DFT results

Task: estimate the HISS result for Cd2MnSe3 [P63mc] (remark: not the ground state).
Answer: net moment 0.83 μB/atom

Q: What does PBEsol give for MoMnAs [P4/nmm] (remark: not the ground state)?
A: The net moment is 0.88 μB/atom.

Q: What does r2SCAN give for Y2FeCo [Amm2]?
A: The net moment is 0.00 μB/atom.

Task: estimate the r2SCAN result for La2AlSn2 [Immm].
Answer: net moment 0.12 μB/atom

Q: What does r2SCAN give for ScZr2Ga [P4/mmm]?
A: The net moment is 0.00 μB/atom.

Task: estimate the r2SCAN result for ScHfRu2 [Fm-3m].
Answer: net moment 0.00 μB/atom

Task: estimate the r2SCAN+rVV10 result for C14H12ClCoN11 [P21].
Answer: net moment 0.00 μB/atom

Task: estimate the r2SCAN+U result for Li5CrBr8 [Cmmm].
Answer: net moment 0.21 μB/atom

Task: estimate the r2SCAN result for CsNiO2 [Cmce].
Answer: net moment 0.00 μB/atom

Q: What does PBEsol give for GdY5Ag4Al2 [I4/mmm]?
A: The net moment is 0.60 μB/atom.

Task: estimate the r2SCAN result for Bi2Mg4O9 [P-3c1].
Answer: net moment 0.00 μB/atom

Task: estimate the r2SCAN result for Rb4NaGaP2 [Ibam].
Answer: net moment 0.00 μB/atom

Q: What does r2SCAN+U give for Ba3Mn2MoO9 [P-3m1]?
A: The net moment is 0.53 μB/atom.

Q: What does r2SCAN give for NaVSe2 [R-3m]?
A: The net moment is 0.50 μB/atom.

Q: What does PBEsol give for Ta2Ti2CN3 [Pm]?
A: The net moment is 0.06 μB/atom.

Task: estimate the r2SCAN result for Ti2Mn2RhIrAl2 [P-4m2].
Answer: net moment 0.00 μB/atom

Q: What does r2SCAN+rVV10 give for PtTiS4 [P-3m1]?
A: The net moment is 0.00 μB/atom.

Q: What does r2SCAN give for Ge3N4 [P-3m1]?
A: The net moment is 0.00 μB/atom.

Task: estimate the HSE06 result for perovskite BiInO3 [Pna21].
Answer: net moment 0.00 μB/atom

Task: estimate the r2SCAN result for Ru5B2 [Cm].
Answer: net moment 0.00 μB/atom

Task: estimate the r2SCAN result for Yb2CrH6 [Fm-3m].
Answer: net moment 0.22 μB/atom

Task: estimate the r2SCAN result for Na2SrEuF8 [I-4m2].
Answer: net moment 0.42 μB/atom

Q: What does GAM give for CsRbIrCl4Br2 [I-4m2] (+3.6% (001) biaxial strain, out-of-plane dimension fixed)?
A: The net moment is 0.11 μB/atom.

Q: What does revPBE give for CrOCl [Pmmn] (remark: it relaxed far from the starting structure)?
A: The net moment is 1.00 μB/atom.

Task: estimate the PBEsol result for Mg2Co6C [Fm-3m].
Answer: net moment 0.64 μB/atom

Task: estimate the r2SCAN+rVV10 result for Y4O4S3 [Amm2].
Answer: net moment 0.00 μB/atom

Q: What does r2SCAN give for In6Ti2O13 [R-3]?
A: The net moment is 0.00 μB/atom.

Q: What does PBEsol give for L10 MnAl (under biaxial strain of -0.8% in the (110) plane)?
A: The net moment is 1.13 μB/atom.

Q: What does HSE06 give for NaV2S2O [P4/mmm]?
A: The net moment is 0.00 μB/atom.

Q: What does r2SCAN+rVV10 give for Cs4Ca3InBr12 [Im-3m]?
A: The net moment is 0.00 μB/atom.

Q: What does rev-vdW-DF2 give for NaOCN [R3m]?
A: The net moment is 0.00 μB/atom.

Q: What does MS1 give for NiPt [Pmma] (under 9 GPa pressure)?
A: The net moment is 0.68 μB/atom.
Measurements on NiPt (disordered, Fm-3m) at ambient pressure find a saturation moment per atom of 0.25 μB (disordered, vibrating sample magnetometer).